compound & space group & method & calculated bandgap energy [eV] \\
\hline
lithium hexafluorophosphate (LiPF$_6$) & R$\bar{3}$, No. 148 & an optimally tuned hybrid & 15.02 \\